First-principles data

Q: What does r2SCAN meta-GGA give for barium tetrafluorostannate (Cmcm, #63)?
A: The DOS effective mass m*$_{DOS}$ (holes) is 4.4 m_e, the effective density of states at the valence band edge at room temperature is 2.3e+20 per cm³ and the VB1–VB2 splitting is 0.37 eV.

Q: What does r2SCAN+rVV10 give for rhombohedral Bi$_2$Te$_2$Se (0001) with a hexagonal Pd$_2$Si (0001) overlayer?
A: The minimum atom–atom distance between film and substrate is 2.72 Å.